Sc$_{4}$Ni$_{3}$Ga (space group R-3m, rhombohedral) by DFT-r2SCAN → root-mean-square Fermi velocity 4.79 10⁵ m/s, plasma frequency along a 4.51 eV, plasma frequency along b 4.51 eV, plasma frequency along c 4.01 eV